DFT results

| Crystal | Space group | Method | Mean distance between the germanium site and the 10 closest atoms [Å] |
|---|---|---|---|
| monoclinic In2Au6Ge | C2/m | GGA-PBEsol | 2.887 |